Calculated properties

[r2SCAN meta-GGA] NaSi2N3 (Cmc21): Si 3p PDOS per atom integrated over occupied states = 1.2, centre of gravity of the occupied Si 3p states with respect to the top of the valence band = -5.07 eV, N 2p PDOS per atom integrated over occupied states = 4.6, centre of gravity of the occupied N 2p states with respect to the top of the valence band = -3.45 eV
[r²SCAN+U] U2P3O12 (Cc, no. 9): distance between the nearest phosphorus and oxygen atoms = 1.52 angstrom, distance between the nearest uranium and oxygen atoms = 2.15 angstrom
[derived from diffusion Monte Carlo on cohesion (with LDA's fixed nodes) and from the RPA on formation and cohesion (on r²SCAN's orbitals)] Ca2SrSb2 (P-3m1, no. 164): RPA underestimation of the cohesive energy = 0.14 eV atom⁻¹
[r2SCAN meta-GGA] BaCu3As3 (Pm-3n): elastic constant C11 = 87.9 GPa, elastic constant C12 = 67.5 GPa, elastic constant C44 = 21.8 GPa
[HSE06 hybrid DFT] zinc(II) oxide, Al–Al defect pair (Al_Zn–Al_Zn): total magnetization for charge state q = +2 = 0 μB
[PBEsol+SOC] MgHfAuZn (F-43m): lowest optical-branch frequency at the BZ center (negative for an imaginary mode) = 99.01 cm-1
[r2SCAN meta-GGA] Ag2AuSn4 (C2/m): shear modulus = 18.6 GPa, elastic modulus (E) = 51.3 GPa, Poisson's ratio = 0.38, ρ_calc = 8.98 g/cm3, incompressibility K = 67.9 GPa, elastic anisotropy (universal index) = 0.58
[r2SCAN meta-GGA] Zr2SiAsS2 (P-4m2, no. 115): interband imaginary permittivity ε″ at 0.5 eV = 16, interband imaginary permittivity ε″ at 0.75 eV = 10, interband imaginary permittivity ε″ at 1 eV = 11, interband imaginary permittivity ε″ at 1.25 eV = 15, interband imaginary permittivity ε″ at 1.5 eV = 14, interband imaginary permittivity ε″ at 2 eV = 12
[r²SCAN+rVV10] Pa2Br8Cl (C2/m): ΔE_hull = 21 meV/atom, E_coh per atom = 4.11 eV atom⁻¹, ρ_calc = 4.99 g/cm3, E_form (SOC) = -1.676 eV atom⁻¹
[r2SCAN meta-GGA] Pa2BaN4 (Fd-3m, no. 227): V/N = 18.8 Å³ per atom
[PBEsol+DMFT] Ba2TiMnSe6 (P-3m1), +0.75% biaxial strain in the (0001) plane (remark: not the ground state): highest long-lived on-site d-electron moment in the paramagnetic (PM) phase = 3.153 μB, maximum instantaneous local moment of a d shell = 3.389 μB
[r2SCAN meta-GGA] WLaSr3N5 (P21/c, no. 14): theoretical bandgap = 2.23 eV
[r2SCAN meta-GGA] TaSi2 contact to Si(111), with S segregated at the interface: interface energy = 1.47 J/m²
[HSE06+SOC] GaPt2Ti2Sb (I-42d, no. 122), hole carriers: absolute Seebeck coefficient S(T = 900 K) at doping level N = 1e+18 cm⁻³ = 718 μV K⁻¹, absolute Seebeck coefficient S(T = 900 K) at doping level N = 1e+19 cm⁻³ = 570 μV K⁻¹, absolute Seebeck coefficient S(T = 900 K) at doping level N = 1e+20 cm⁻³ = 373 μV K⁻¹, absolute Seebeck coefficient S(T = 900 K) at doping level N = 1e+21 cm⁻³ = 181 μV K⁻¹
[r2SCAN meta-GGA] V3W3Sn2 (R32): V/N = 15.8 Å³ per atom
[r2SCAN meta-GGA] Pd5MnH4 (Cmmm, no. 65): V/N = 10.0 Å³ per atom